DFT results

tetragonal YScIn2N4 (space group P4mm), (001) in-plane biaxial strain of -2% | SevenNet-l3i5+D3(BJ) (machine-learned potential) | lowest optical phonon at the zone centre (negative if imaginary) 103.9 cm⁻¹